First-principles data

compound & symmetry & case & theory & remark & result \\
\hline
Al4Ni3Ag & P-4m2 & - & DFT (PBEsol) & - & DOS within ~0.2 eV of E_F 0.340 states/eV per atom \\
YPd2Al & P63/mmc & - & HSE12 & - & DOS within ~0.2 eV of E_F 0.432 states/eV per atom \\
RbHg4P2Bi & R-3m & - & DFT (PBEsol) & - & DOS within ~0.2 eV of E_F 0.188 states/eV per atom; isotropic shear modulus μ (Hill approximation) 12.98 GPa; VRH Young's modulus 34.88 GPa; elastic stiffness c11 74.52 GPa; elastic stiffness c12 34.85 GPa; elastic stiffness c13 19.56 GPa \\
Cd2Ga3AlIn2 & C2/m & - & DFT (PBEsol) & - & DOS within ~0.2 eV of E_F 0.379 states/eV per atom \\
Na2AgAuSe2 & P-6m2 & - & WC & - & DOS within ~0.2 eV of E_F 0.039 states/eV per atom \\
ScAuGaAl4 & P4/mmm & - & HSEsol+SOC & - & DOS within ~0.2 eV of E_F 0.249 states/eV per atom \\
Ag2Al3 & P-3m1 & - & hybrid DFT (HSE06) & - & DOS within ~0.2 eV of E_F 0.266 states/eV per atom \\
In3Te(110) slab & P4/mmm & 8.3 Å film & HSE03 & doubtful & DOS within ~0.2 eV of E_F 0.260 states/eV per atom \\
ZrGa2In & P4/mmm & - & DFT-LDA & - & DOS within ~0.2 eV of E_F 0.460 states/eV per atom \\
CaYSe2 & P4/mmm & - & hybrid DFT (HSE06) & - & DOS within ~0.2 eV of E_F 0.232 states/eV per atom; average Fermi velocity 10.07 10⁵ m/s \\
LaNiSi2(11-20) slab & R-3m & 7.8 Å film & hybrid DFT (HSE06) & - & DOS within ~0.2 eV of E_F 0.257 states/eV per atom \\
TaAl & P63/mmc & - & DFT (r2SCAN) & - & DOS within ~0.2 eV of E_F 0.441 states/eV per atom; average Fermi velocity 6.186 10⁵ m/s; isotropic shear modulus μ (Hill approximation) 103.4 GPa; VRH Young's modulus 257.0 GPa; elastic stiffness c11 297.0 GPa; elastic stiffness c12 125.0 GPa \\
CeAuGe & P63mc & -0.8% biaxial strain in the (11-20) plane & DFT (PBEsol) & doubtful: the average over energy may be far from the value at the Fermi level itself, and can even change the other way & DOS within ~0.2 eV of E_F 2.666 states/eV per atom \\
FeZnPb2O6 & R3 & +1.5% uniaxial strain along [0001] & DFT (r2SCAN) & - & DOS within ~0.2 eV of E_F 0.175 states/eV per atom; spin polarization near the Fermi level -81.82 %; highest spin magnetic moment among all atomic sites 3.977 μB; energy relative to the unstrained structure 1.105 meV atom⁻¹; uniaxial stress (+ tensile, − compressive) 2.120 GPa \\
AgGeSeS2 & C2/m & +1.5% biaxial strain in the (001) plane & r²SCAN+D3(BJ) & - & DOS within ~0.2 eV of E_F 0.607 states/eV per atom; energy relative to the unstrained structure 1.662 meV atom⁻¹; average in-plane stress (tensile positive) 0.765 GPa \\
Zr2Si & P4/nmm & - & LAK & - & DOS within ~0.2 eV of E_F 0.629 states/eV per atom \\
W2Hf2C3 & C2/m & - & DFT-LDA & - & DOS within ~0.2 eV of E_F 0.410 states/eV per atom \\
BaPd2Sb2 & C2/m & at 3 GPa & DFT (r2SCAN) & - & DOS within ~0.2 eV of E_F 0.392 states/eV per atom \\
Hf2NbTe6 & C2/m & - & r²SCAN+D3(BJ) & - & DOS within ~0.2 eV of E_F 0.470 states/eV per atom \\
NiSn(10-10) slab & P6/mmm & 10.6 Å film & HISS & - & DOS within ~0.2 eV of E_F 0.418 states/eV per atom \\
YIr2Zn3 & P6/mmm & - & DFT-LDA & - & DOS within ~0.2 eV of E_F 0.922 states/eV per atom \\
Hf3Zr2Mn(100) slab & Cmmm & 4.9 Å film & DFT-LDA & - & DOS within ~0.2 eV of E_F 1.237 states/eV per atom \\
Sn3Ge6Si & R3m & - & vdW-DF2 & - & DOS within ~0.2 eV of E_F 0.129 states/eV per atom \\
TaRuN2 & Pmma & - & hybrid DFT (HSE06) & - & DOS within ~0.2 eV of E_F 0.248 states/eV per atom \\